Simulation summary

Formula & Symmetry & System & Method & Result & lab value \\
\hline
tetragonal Pt$_9$ZnAl$_2$ & P4/mmm & - & r2SCAN meta-GGA & energy above hull 11 meV/atom; cohesive energy 5.58 eV/atom; states at Fermi level 0.75 per eV per atom; unenhanced Sommerfeld coefficient 21.1 mJ/(mol K²); density 17.61 g/cm³; formation energy with spin-orbit coupling -0.571 eV/atom & - \\
α-SrSiO3 & C2/c & - & harmonic phonons in HSE06 (as a correction to r²SCAN's) & vibrational entropy at 298 K by HSE06 96.5 J/(mol K); harmonic heat capacity at 298 K by HSE06 87.0 J/(mol K); ratio of the lowest phonon gap's upper edge to its lower (1 if there is no gap) by HSE06 1.06; highest phonon at Γ without the LO shift by HSE06 1156 cm⁻¹; most imaginary phonon (negative, or 0 if there is none) by HSE06 0 cm⁻¹; lowest optical phonon at Γ (negative if imaginary) by HSE06 86 cm⁻¹ & standard entropy = 96.6 J/(mol K) (298 K), heat capacity = 20.815 cal/(mol K) (298 K) \\
tetragonal ZrNi$_2$Si$_2$ & I4/mmm & at a pressure of 7.5 GPa & PET-OMAD-S (machine-learned potential) & lowest optical phonon at the zone centre (negative if imaginary) 185.7 cm⁻¹; mean linear thermal expansion coefficient at 300 K 10.77 10⁻⁶/K; mean Grüneisen parameter at 300 K 2.330; heat capacity at constant pressure at 300 K 109.40 J/(mol K); entropy at 298.15 K 119.30 J/(mol K) & - \\
orthorhombic La$_2$Zn$_3$Ge$_6$ & Cmcm & - & r2SCAN meta-GGA & energy above hull 0.0 meV/atom; cohesive energy 3.72 eV/atom; states at Fermi level 0.23 per eV per atom; unenhanced Sommerfeld coefficient 5.9 mJ/(mol K²); density 6.73 g/cm³ & - \\